DFT results

formula; space group; functional; unit-cell volume (Z = 1) [Å³]; volume per atom [Å³]
Sr2RhFeSi2; P-4m2; r²SCAN; 146.2; 24.36